DFT results

With phonons at Γ and the response to a field (r2SCAN+rVV10), we obtain for MgSb2Te2Se2 in R-3m (temperature: 300, bands: hse06, carriers: electrons, doping: 19) a DC dielectric constant specified in the AMSET settings of 68.1 and an effective polar optical phonon energy ħω_po of 21 meV.
With phonons at Γ and the response to a field (r2SCAN), we obtain for Ag2GaBS4 in I-4, #82 a DC dielectric constant specified in the AMSET settings of 9.4 and an effective polar optical phonon energy ħω_po of 35 meV.
With phonons at Γ and the response to a field (r2SCAN), we obtain for AgScTe2 in P-421m a DC dielectric constant specified in the AMSET settings of 26.3 and an effective polar optical phonon energy ħω_po of 24 meV.
Calculations on CaZn2P2 in P-3m1, #164 with phonons at Γ and the response to a field (r2SCAN) yield a DC dielectric constant specified in the AMSET settings of 17.5 and an effective polar optical phonon energy ħω_po of 41 meV.
With phonons at Γ and the response to a field (r2SCAN+rVV10), we obtain for Pb2Bi2O2S3 in C2/m, #12 a DC dielectric constant specified in the AMSET settings of 54.6 and an effective polar optical phonon energy ħω_po of 33 meV.
Calculations on KAlSnSb2 in P3m1 (temperature: 300, bands: hse06, carriers: electrons, doping: 19) with phonons at Γ and the response to a field (r2SCAN+rVV10) yield a DC dielectric constant specified in the AMSET settings of 11.9 and an effective polar optical phonon energy ħω_po of 18 meV.
With phonons at Γ and the response to a field (r2SCAN), we obtain for Ag2PdO3 in R32, #155 (temperature: 900, bands: hse06, carriers: electrons, doping: 19) a DC dielectric constant specified in the AMSET settings of 15.9 and an effective polar optical phonon energy ħω_po of 29 meV.
With phonons at Γ and the response to a field (r2SCAN), we obtain for Ga4SnO8 in C2/m, #12 a DC dielectric constant specified in the AMSET settings of 9.7 and an effective polar optical phonon energy ħω_po of 71 meV.